Simulation summary

PET-OMAD gives cubic OsNbSb (F4̄3m, #216) a rise of pressure for each kelvin at fixed volume and 300 K by a learned potential of 3.39 MPa/K.
PET-OMat-S (machine-learned potential) predicts that rhombohedral ordered Ga₀.₅Al₀.₅N (R3̄m, #166) (+1% (112̄0) biaxial strain) has a volume of 9.2 Å³ per atom.